Computed values

[MACE-MPA-0 (machine-learned potential)] RuInS4 (space group P21/c): unit-cell volume (12 atoms) = 221.9 Å³, volume per atom = 18.50 Å³
[HSEsol] orthorhombic BaCu2Se4Ti (space group Ama2): unit cell volume (Z = 4) = 791.4 Å³, volume per atom = 24.73 Å³
[r²SCAN] Ba3Zn8In3 (space group Immm): unit cell volume = 670.9 Å³, number of formula units Z = 2
[PET-MAD-S 1.6+D3(BJ) (machine-learned potential)] CdI2-type SiS2 (space group P-3m1): unit cell volume (3 atoms) = 53.62 Å³